DFT-r2SCAN predicts that KMg4(PO4)3 (Pnnm) has a hole mass parallel to the c-axis of 6.3 mₑ, a m*h,b of 15 mₑ and a hole mass along the a-axis of 37 mₑ.

DFT-r2SCAN gives the barium gold silicide Ba2Au3Si (Pmm2) a Ba 5d partial density of states at the Fermi level per eV per Ba atom of 0.46, an Au 5d partial density of states at the Fermi level per eV per Au atom of 0.085 and a Si 3p partial density of states at the Fermi level per eV per Si atom of 1.00.

DFT-r2SCAN predicts that Sr4NiZn3 (Pmm2) has an average Bader volume of Sr of 24.5 Å3, an average Bader volume of Ni of 33.9 Å3 and an average Bader volume of Zn of 35.8 Å3.

r2SCAN+rVV10 predicts that C12H17NO3 (P-1) has a volume of 7.9 Å^3/atom.

DFT-r2SCAN gives Ti2CoPt2CuAl2 (P-4m2) a maximum sphere-projected spin moment of 1.71 μB.

DFT-r2SCAN predicts that the lutetium ruthenium silver carbide Lu2RuAgC (P4/mmm) (on the lattice of La2RuAgC) has a calculated E_gap of 0.00 eV.

DFT-r2SCAN predicts that the lanthanum scandium oxide La2Sc2O5 (Imma) has a wavelength of the dip in reflectivity of 500 nm and a reflectance at the dip of 14 %.

DFT-HSE06 predicts that Te on Sb's site next to a vacancy of Sb in zinc-blende GaSb (F-43m) (remark: the host may rearrange around Te_Sb–v_Sb(+2); Te_Sb–v_Sb can rearrange into a lower defect; v_Sb can rearrange into a lower defect) has an Eb (energy cost of separating the pair) for Te_Sb^{+} + V_Sb^{+} ⇌ (Te_Sb-V_Sb)^{2+} of 0.04 eV.

r2SCAN+rVV10 predicts that UH4C8O6 (P-1) has an elastic constant C24 of -15.3 GPa, an elastic constant C25 of -12.1 GPa, an elastic constant C26 of 5.5 GPa, an elastic constant C34 of -42.8 GPa, an elastic constant C35 of -31.9 GPa and an elastic constant C36 of 21.7 GPa.

DFT (LDA) gives intermetallic Sc3CoIn2 (P4/mmm) (-2.4% biaxial strain in the (110) plane) a total magnetic moment per atom of 0.00 Bohr magnetons per atom.

AM05+U gives the calcium tantalum vanadium oxide CaTaVO6 (Cm) a volume of 16.4 Å^3/atom.

DFT-r2SCAN predicts that intermetallic Mg3Rh2Sn2 (R-3m) has a G of 33.1 GPa, an elastic modulus of 89.3 GPa, a Poisson's coefficient ν of 0.35, a mass density of 6.62 g/cm3, a bulk modulus (K) of 93.0 GPa and an AU of 1.0.

a dielectric-dependent hybrid with spin–orbit coupling gives KTaO3/KTaxNb1−xO3 (x = 0.25), (001) orientation, at the in-plane lattice constant of GdScO3 a VBO (KTaO3 − KTa0.25Nb0.75O3) of -0.151 eV, a calculated Eg(KTaO3) of 3.798 eV and a calculated Eg(KTa0.25Nb0.75O3) of 3.056 eV.

DFT-HSE06 predicts that copper diffusing interstitially in monoclinic HfO2 (+1 charge state) (remark: this method missed its lab check) has a barrier height for (1 0 0) in-plane migration of 1.90 eV.

DFT-HSE06 gives the rubidium palladium fluoride Rb2PdF5 (P4/mmm) (at 2.5 GPa) a softest optical mode frequency at q = 0 (negative if unstable) of 64.54 cm^-1.

DFT-r2SCAN gives the sodium chromium plutonium sulfide Na2CrPuS4 (P2/m) a minimum chromium–sulfur bond distance d_min of 2.54 Å, a minimum plutonium–sulfur bond distance d_min of 2.72 Å and a minimum sodium–sulfur bond distance d_min of 2.79 Å.